DFT results

Within r²SCAN, Sr2Au4In3Sn (space group P-4m2) is found to have a reflectance dip wavelength of 400 nm and a reflectivity at the dip of 44 %.

CaRhPtGe2 (space group I-4m2) was studied in r²SCAN, where its reflectance dip wavelength equals 400 nm and its reflectivity at the dip equals 37 %.

MgPd2In2 (space group P-3m1) was studied in r²SCAN, where its reflectance dip wavelength equals 620 nm and its reflectivity at the dip equals 37 %.

Within r²SCAN, PtZn2Ga (space group C2/m) is found to have a reflectance dip wavelength of 600 nm and a reflectivity at the dip of 50 %.

Mg5Zn4Ga (space group P4/mmm) was studied in r²SCAN, where its reflectance dip wavelength equals 520 nm and its reflectivity at the dip equals 70 %.

Within r²SCAN, Y2PdPt9 (space group P4/mmm) is found to have a reflectance dip wavelength of 620 nm and a reflectivity at the dip of 54 %.

In3GeO6 (space group Cmc21) was studied in r²SCAN, where its reflectance dip wavelength equals 580 nm and its reflectivity at the dip equals 1 %.

WAl2 (space group P6422) was studied in r²SCAN, where its reflectance dip wavelength equals 480 nm and its reflectivity at the dip equals 27 %.